Compound, Symmetry, Method, Remark, Net moment [μB/formula unit]
La5MgPdSi3, Imm2, DFT-r2SCAN, -, 0.00
Y5CuS4, C2/m, DFT-r2SCAN, -, 0.00
Lu3MoO6, R-3, DFT-HSE06, another spin order may be lower, 3.0
lutetium oxyiodide, R-3m, r2SCANh, -, 0.00
MgMn2C, R3m, PBEsol+SOC, another spin order may be lower, 4.08
Ta2Co6B, Fm-3m, DFT-r2SCAN, other calculations of this phase find no net moment, 0.97
Pt2NiCu3, P-3m1, DFT-PBEsol, another spin order may be lower, 0.88
Co5CuTi6, Cmmm, DFT-r2SCAN, another spin order may be lower, 3.57
La2MgAl, Imm2, DFT-r2SCAN, -, 0.22
MnReIr10, C2/m, r2SCAN+SOC, another spin order may be lower, 2.91
Tl2TiF6, P-3m1, PBE0, -, 0.00
stannite-type Cu2HgSiTe4, -, DFT-r2SCAN, -, 0.00
KAg4VO4, F-43m, r2SCAN+rVV10, -, 0.00
KCo4Se4, Cmmm, DFT-r2SCAN, -, 0.00
KSb2O4, Fd-3m, r2SCAN+rVV10, -, 1.00
CoAl2Si2, C2/m, DFT-r2SCAN, -, 0.00
chalcopyrite CuBSe2, I-42d, HSE06+D3, -, 0.00
K2Sn2S3, I213, r2SCAN+rVV10, -, 0.00
ZrSnF6, P2/c, r2SCAN+rVV10, -, 0.00
MnCu3N, Pm-3m, DFT (LDA), another spin order may be lower, 3.82
CuMnCl4, P2/m, r2SCAN+U+rVV10, -, 4.00
NdPt2Zn3, P6/mmm, rMS-RPBEl, another spin order may be lower, 3.46
Rb2NaNbS4, Fddd, r2SCAN+rVV10, -, 0.00
ilmenite-type magnesium metagermanate, R-3, DFT-r2SCAN, -, 0.00